[HSE] Sc2GeSe4 (space group C2/m): calculated band-gap energy = 1.06 eV
[r²SCAN+rVV10] Na2Ag2CaBr6 (space group C2/m): ΔE_f = -1.42 eV atom⁻¹
[r²SCAN+rVV10] AgMnTe2 (space group Ibam): density of states at the Fermi level = 0.30 per eV per atom
[GGA-PBEsol] chalcopyrite CdGeAs2 (space group I-42d), -1.5% biaxial strain in the (110) plane: out-of-plane strain normal to (110) = 1.189 %